Calculated properties

r²SCAN gives BaHo2ZnO5 (barium holmium zinc oxide) (Pnma) (remark: 4f levels left out) an energy above hull of 0.0 meV/atom and a density of 8.31 g/cm³. r²SCAN predicts that the (0001) surface of Hf2TlC (P63/mmc) (ending in Tl over Hf) has a work function of 4.33 eV. GGA-PBEsol predicts that La2Cu2Se5 (lanthanum copper selenide) (P42/m) has a volume of 24.3 Å³/atom. GGA-PBEsol gives Ba2STe (P4/mmm) a lowest optical phonon at the zone centre (negative if imaginary) of 41.65 cm⁻¹. r²SCAN gives the (100) face of V-Au compound V5Au (Cmmm) (d_slab = 8.7 Å) a density of states within about 0.2 eV of the Fermi level of 1.180 states/eV per atom. r2SCAN+SOC gives LaInZnSn (Pmmm) (remark: doubtful) a mean Fermi velocity of 6.442 10⁵ m/s. r2SCAN shifted to the HSE06 gap predicts that Na2LiAs (sodium lithium arsenide) (P63/mmc) has a theoretical onset above band gap of 0.07 eV, an onset of direct absorption at 10 per μm of 2.56 eV, a direct absorption at 589 nm of 5.5 per μm and an efficiency of an ideal solar cell 0.5 μm thick by direct absorption of 29.6 %. r²SCAN gives the Ba-Pt-Zn-Sn compound BaPt2ZnSn (I-4m2) a field gradient Vzz (Ba) of 7.68 ×10²¹ V/m², a field gradient's asymmetry (Ba) of 0.00, a quadrupole coupling size (Ba) of 43.8 MHz, a highest NQR line (Ba) of 21.9 MHz, a field gradient Vzz (Zn) of 2.09 ×10²¹ V/m² and a field gradient's asymmetry (Zn) of 0.00. r2SCAN+rVV10 predicts that Sr3Sn2As4 (strontium tin arsenide) (P21/c) has an elastic constant (C46) of 7.2 GPa. r²SCAN gives Lu3ScO6 (lutetium scandium oxide) (R-3) a formation energy of -3.86 eV/atom. r2SCAN+U gives AcMnGeO5 (C2/c) a distance to the next valence band of its spin of 0.00 eV. r²SCAN gives NiAs-type CrTe (P63/mmc) a rms displacement along one axis at 0 K (Cr) of 0.051 Å and a rms displacement along one axis at 0 K (Te) of 0.040 Å. r2SCAN+rVV10 gives Ti6SiC2F6 (P-31m) a volume of 12.1 Å³/atom. r2SCAN+rVV10 shifted to the HSE06 gap predicts that Ca3Sb2Te2S4 (R-3m) has a theoretical onset above band gap of 0.22 eV, an onset of direct absorption at 10 per μm of 2.02 eV, a direct absorption at 589 nm of 14 per μm and an efficiency of an ideal solar cell 0.5 μm thick by direct absorption of 25.7 %. r²SCAN gives Y4TiN5 (I4/mmm) a density of 5.76 g/cm³, an energy above competing phases of 120 meV/atom, a cohesive energy of 6.35 eV/atom and a states at Fermi level of 0.17 per eV per atom. r²SCAN gives the (10-11) face of NaSr3SbO6 (R-3c) (terminated by half a plane of NaSr, with O beneath) a filled surface states above valence top of 0.73 eV, an empty surface states below conduction bottom of 0.92 eV and a tensile surface stress averaged over directions of -0.2 N/m.